C13H11CdNO7 (P-1) by r2SCAN+rVV10 shifted to the HSE06 gap -> principal refractive index at 589 nm (35° from a) 1.66, principal refractive index at 589 nm (axis inclined 42° to c) 1.84, principal refractive index at 589 nm (axis inclined 48° to c) 2.16
ordered Sc₂Se₀.₅S₂.₅ (No. 12) by r2SCAN shifted to the HSE06 gap -> principal refractive index at 589 nm (axis inclined 28° to c) 2.76, b-axis refractive index at 589 nm 2.95, principal refractive index at 589 nm (13° from a) 3.02
VCaCsS₄ (No. 11) by r2SCAN+rVV10 shifted to the HSE06 gap -> principal refractive index at 589 nm (axis nearly normal to the ab plane) 2.46, principal refractive index at 589 nm (7° from a) 2.58, b-axis refractive index at 589 nm 2.58
NbS₂Br₂ (No. 12) by r2SCAN+rVV10 shifted to the HSE06 gap -> principal refractive index at 589 nm (axis nearly normal to the ab plane) 2.45, principal refractive index at 589 nm (10° from a) 2.65, b-axis refractive index at 589 nm 2.77
SrSeO4 (Cmce) by r2SCAN shifted to the HSE06 gap -> a-axis refractive index at 589 nm 1.67, b-axis refractive index at 589 nm 1.67, refractive index n in the crystallographic c direction at λ = 589 nm 1.72
InAgRb₂As₂ (No. 72) by r2SCAN+rVV10 shifted to the HSE06 gap -> a-axis refractive index at 589 nm 3.86, b-axis refractive index at 589 nm 3.19, refractive index n in the crystallographic c direction at λ = 589 nm 3.72
RhPTe (No. 61) by r2SCAN shifted to the HSE06 gap -> a-axis refractive index at 589 nm 5.29, b-axis refractive index at 589 nm 5.39, refractive index n in the crystallographic c direction at λ = 589 nm 5.36
RhTe₆Br₃ (No. 167) by r2SCAN+rVV10 shifted to the HSE06 gap -> refractive index for 589 nm light polarised normal to the c axis 4.56, refractive index n in the crystallographic c direction at λ = 589 nm 4.88